C14H13N3O4S in P-1
functional: r2SCAN+rVV10
mean Bader charge (C): 0.04 e
mean Bader charge (H): 0.11 e
mean Bader charge (O): -0.94 e
mean Bader charge (N): -0.46 e
mean Bader charge (S): 3.16 e

Hf2Pt9Au in P4/mmm
functional: r²SCAN
mean Bader charge (Hf): 2.00 e
mean Bader charge (Pt): -0.44 e
mean Bader charge (Au): -0.01 e

LaThN2I in P21/m
functional: r2SCAN+rVV10
mean Bader charge (La): 1.86 e
mean Bader charge (Th): 2.34 e
mean Bader charge (N): -1.71 e
mean Bader charge (I): -0.77 e

InTaCl6 in R-3m
functional: r2SCAN+rVV10
mean Bader charge (In): 0.89 e
mean Bader charge (Ta): 2.61 e
mean Bader charge (Cl): -0.58 e

AlSnSe2 in I4/mcm
functional: r2SCAN+rVV10
mean Bader charge (Al): 2.21 e
mean Bader charge (Sn): 0.53 e
mean Bader charge (Se): -1.37 e

GdOs2B2 in Fddd
functional: r²SCAN
mean Bader charge (Gd): 1.68 e
mean Bader charge (Os): -0.59 e
mean Bader charge (B): -0.25 e

FeAsO4 in I-4
functional: r2SCAN+U
mean Bader charge (Fe): 1.94 e
mean Bader charge (As): 2.89 e
mean Bader charge (O): -1.21 e

ZrTaMnRu in P4mm
functional: r²SCAN
mean Bader charge (Zr): 1.38 e
mean Bader charge (Ta): 0.94 e
mean Bader charge (Mn): -0.88 e
mean Bader charge (Ru): -1.44 e